DFT results

When MgRb2H4 (Pnma) is calculated with r²SCAN, the first-neighbor distance r(Mg–H) is 1.83 Å and the first-neighbor distance r(Rb–H) is 2.81 Å.
We ran r²SCAN on Al2Pt9Sc (P4/mmm) and found that its first-neighbor distance r(Pt–Al) is 2.74 Å, its closest Pt–Pt contact distance is 2.74 Å and its first-neighbor distance r(Sc–Pt) is 2.77 Å.
When Al5Zn12Y2 (R-3m) is calculated with r²SCAN, the closest Zn–Zn contact distance is 2.54 Å, the first-neighbor distance r(Zn–Al) is 2.58 Å, the closest Al–Al contact distance is 2.61 Å and the first-neighbor distance r(Y–Al) is 3.08 Å.
We ran r²SCAN on In2Al (C2/c) and found that its closest Al–Al contact distance is 2.78 Å and its first-neighbor distance r(In–Al) is 3.02 Å.
We ran r²SCAN on In3Pd4Ti (P4/mmm) and found that its first-neighbor distance r(Pd–In) is 2.75 Å and its first-neighbor distance r(Ti–Pd) is 2.75 Å.
When NdGeBO5 (P21/c) is calculated with r²SCAN, the first-neighbor distance r(B–O) is 1.40 Å, the first-neighbor distance r(Ge–O) is 1.72 Å and the first-neighbor distance r(Nd–O) is 2.35 Å.
We ran r²SCAN on GaInMg2Ba (I4mm) and found that its first-neighbor distance r(In–Ga) is 2.74 Å, its first-neighbor distance r(Mg–Ga) is 2.84 Å and its first-neighbor distance r(Ba–In) is 3.66 Å.
When Ga2Cu3La3 (Cmcm) is calculated with r²SCAN, the first-neighbor distance r(Cu–Ga) is 2.47 Å and the first-neighbor distance r(La–Cu) is 3.06 Å.
We ran r²SCAN on Hf2Sc3N4 (C2/m) and found that its first-neighbor distance r(Hf–N) is 2.18 Å and its first-neighbor distance r(Sc–N) is 2.21 Å.
When Sc4Sb2O (I4/mmm) is calculated with r²SCAN, the first-neighbor distance r(Sc–O) is 2.10 Å and the first-neighbor distance r(Sc–Sb) is 2.92 Å.
We ran r2SCAN+U on CrIn2LiF6 (Fm-3m) and found that its first-neighbor distance r(Cr–F) is 1.93 Å, its first-neighbor distance r(Li–F) is 2.16 Å and its first-neighbor distance r(In–F) is 2.90 Å.
When NpPdI6 (C2/m) is calculated with r2SCAN+rVV10, the first-neighbor distance r(Pd–I) is 2.66 Å and the first-neighbor distance r(Np–I) is 2.92 Å.